- AgMg2InS4 (I-42m), In vacancy: HSE06 hybrid DFT (remark: further charges may be stable) (3+/1+) charge transition level above the VBM 0.22 eV, (3+/1+) charge transition level below the CBM 2.60 eV, (1+/1-) charge transition level above the VBM 1.57 eV, (1+/1-) charge transition level below the CBM 1.25 eV, (1-/3-) charge transition level above the VBM 2.35 eV, (1-/3-) charge transition level below the CBM 0.47 eV
- zirconia (P4_2/nmc), hydrogen in an interstitial position (H_i): HSE06 hybrid DFT (1+/1-) charge transition level above the VBM 4.07 eV, (1+/1-) charge transition level below the CBM 1.64 eV
- gallium antimonide, tellurium–vacancy complex (Te_Sb–V_Sb): HSE06 hybrid DFT (remark: Te_Sb–v_Sb(0) can rearrange into a lower defect; the host may rearrange around Te_Sb–v_Sb(0); Te_Sb–v_Sb can rearrange into a lower defect) (0/2-) charge transition level above the VBM 0.73 eV, (0/2-) charge transition level below the CBM 0.03 eV
- ZrMo2O8 (C2/m), interstitial Mo: HSE06 hybrid DFT (6+/5+) charge transition level above the VBM 1.05 eV, (6+/5+) charge transition level below the CBM 3.38 eV, (5+/4+) charge transition level above the VBM 2.24 eV, (5+/4+) charge transition level below the CBM 2.18 eV, (4+/3+) charge transition level above the VBM 2.61 eV, (4+/3+) charge transition level below the CBM 1.82 eV